Calculated properties

Gd6Zn23 [Fm-3m, #225] / r²SCAN / cell volume (Z = 4): 2015 Å³
AlRu3Zr2 [P-3m1, #164] / GGA-PBEsol / unit cell volume: 94.05 Å³ / number of formula units Z: 1 / volume per atom: 15.67 Å³
dolomite C2CaMgO6 / vdW-DF2 / unit-cell volume (hexagonal axes): 335.4 Å³ / number of formula units Z: 3
WCoNiCu [Pmmm] / HSEsol / volume of the unit cell: 46.35 Å³ / number of atoms in the cell: 4 / volume per atom: 11.59 Å³
C2Mo2Nb [R-3m, #166] / r²SCAN / unit cell volume (hexagonal axes): 180.0 Å³ / number of atoms in the cell: 15
CZr2 [C2/m, #12] / PET-OMat-S (machine-learned potential) / unit cell volume (6 atoms): 104.0 Å³
CsMg3CdSb3 [Pmm2] / MACE-MPA-0 (machine-learned potential) / unit cell volume (8 atoms): 265.7 Å³ / volume per atom: 33.21 Å³
PTi [P6_3/mmc, #194] / r²SCAN / volume of the unit cell: 123.8 Å³ / number of atoms in the cell: 8 / volume per atom: 15.47 Å³
A15 GeNb3 / r²SCAN / volume of the conventional unit cell: 136.2 Å³ / number of atoms in the cell: 8
SbZn2 [P6_3/mmc, #194] / GGA-PBEsol / volume of the conventional unit cell (Z = 2): 117.5 Å³ / volume per atom: 19.59 Å³
CCdTi2 MAX phase / rSCAN / conventional cell volume (Z = 2): 119.5 Å³
Fe2P2S7Sr8 [C2/m, #12] / r2SCAN+rVV10 / volume of the unit cell: 947.7 Å³ / number of formula units Z: 2
Cl3Sc [R-3, #148] / r2SCAN+rVV10 / cell volume V (hexagonal axes, Z = 6): 613.1 Å³
MnO [P4_2/mnm, #136] / r2SCAN+U / unit cell volume (8 atoms): 111.4 Å³
H4Sn [C2/c, #15] / rev-vdW-DF2 / volume of the unit cell (Z = 4): 318.4 Å³
FOSb [Pbca, #61] / HSE06+D3 / volume of the unit cell: 772.3 Å³ / number of formula units Z: 16
WTeO6 [Cmmm] / MACE-MPA-0 (machine-learned potential) / volume of the unit cell: 734.8 Å³ / number of atoms in the cell: 48 / volume per atom: 15.31 Å³
Mg2NaO10Ta3 [P4/mmm, #123] / SevenNet-l3i5+D3(BJ) (machine-learned potential) / unit cell volume (16 atoms): 224.4 Å³
CaSSe2Sn2 [Amm2, #38] / optB88-vdW / unit cell volume: 633.3 Å³ / number of atoms in the cell: 24
As2S2SiV2 [P-6m2, #187] / GGA-PBEsol / unit cell volume: 121.3 Å³ / number of atoms in the cell: 7
Al6NbW [Cmmm, #65] / PET-OMAD-S (machine-learned potential) / unit cell volume (Z = 6): 730.5 Å³ / volume per atom: 15.22 Å³
P2SSi2 [Cc, #9] / HSEsol / volume of the conventional unit cell (20 atoms): 388.8 Å³
Ag2Ga4As2SeS3 [C2] / GGA-PBEsol / unit cell volume: 531.0 Å³ / number of formula units Z: 2 / volume per atom: 22.12 Å³
Ag3Ca3P2Sb [P-6, #174] / GGA-PBEsol / conventional cell volume: 186.6 Å³ / number of atoms in the cell: 9